Simulation summary

1. Ag3PS4 [I-42m]: LDA cell volume V (16 atoms) 322.7 Å³